orthorhombic Li2SnSe3 in Imm2, No. 44
functional: r²SCAN
remark: doubtful
average electron effective mass: 0.28 mₑ

monoclinic Na2V3F8 in C2/m, No. 12
functional: r2SCAN+U
average electron effective mass: 0.60 mₑ

monoclinic Co3(AsO4)2 in P2_1/c, No. 14
functional: r2SCAN+U
average electron effective mass: 0.40 mₑ

orthorhombic MnSeO3 in Pnma, No. 62
functional: r2SCAN+U
average electron effective mass: 1.30 mₑ